First-principles data

1. C34H28CaN2O8P2 (C2, monoclinic): r2SCAN+rVV10 electron mass parallel to the b-axis 2.0 m_0, electron mass parallel to the c-axis 22 m_0
2. K3CuMg2Cl9 (C2/m, monoclinic): r2SCAN electron mass parallel to the b-axis 2.0 m_0, CB effective mass me* at 12° from the a* direction 9.7 m_0, conduction-band effective mass at 12° from the c axis 16 m_0
3. ordered In0.5Al0.5WO4 (P-3m1, trigonal): r2SCAN+U electron eff. mass (ab plane) 2.6 m_0, electron mass parallel to the c-axis 6.0 m_0
4. PbVBr4 (C2/m, monoclinic): r2SCAN+U+rVV10 electron mass parallel to the c-axis 0.94 m_0, electron mass parallel to the b-axis 0.99 m_0, effective electron mass along a* 7.3 m_0
5. Zn2Mn2Nb2O9 (P-3c1, trigonal): r2SCAN+U electron eff. mass (ab plane) 0.57 m_0, electron mass parallel to the c-axis 1.1 m_0
6. Rb2LiPbF6 (R-3m, rhombohedral): r2SCAN electron eff. mass (ab plane) 1.6 m_0
7. Ba3Fe2WO9 (P63mc): r2SCAN+U electron eff. mass (ab plane) 3.2 m_0, electron mass parallel to the c-axis 39 m_0
8. Na2CdZrS4 (P2/m, monoclinic): r2SCAN electron mass parallel to the b-axis 0.31 m_0, effective mass of electrons in the [101] direction 0.96 m_0, electron effective mass at 3° from [10−1] 15 m_0
9. Ra2PBr (R-3m, rhombohedral): r2SCAN+rVV10 electron eff. mass (ab plane) 0.49 m_0, electron mass parallel to the c-axis 0.48 m_0
10. Y9AlSi3S21 (R3): r2SCAN electron eff. mass (ab plane) 1.0 m_0, electron mass parallel to the c-axis 0.89 m_0
11. Sr2AgNpS5 (Cmc2_1, orthorhombic): r2SCAN electron mass parallel to the b-axis 2.3 m_0, electron mass parallel to the a-axis 17 m_0
12. GaSbF6 (C2/m): r2SCAN electron mass parallel to the b-axis 0.62 m_0, electron effective mass at 14° from [10−1] 0.72 m_0, electron effective mass at 21° from [101] 0.86 m_0
13. C11H15ClN4O2 (P-1): r2SCAN+rVV10 electron mass parallel to the a-axis 2.7 m_0, conduction-band effective mass at 3° to the b direction 28 m_0
14. LaTa3O9 (C2/m, monoclinic): r2SCAN electron mass parallel to the b-axis 0.34 m_0, electron mass parallel to the a-axis 0.35 m_0, me* (⊥ ab) 36 m_0
15. K5O2Cl (I4/mcm, tetragonal): r2SCAN electron eff. mass (ab plane) 0.51 m_0, electron mass parallel to the c-axis 0.50 m_0
16. LiCmO2 (P2_1/c, monoclinic): r2SCAN electron mass parallel to the b-axis 0.84 m_0, electron effective mass at 4° from the normal to the ab plane 0.96 m_0, electron effective mass at 4° from the a axis 1.1 m_0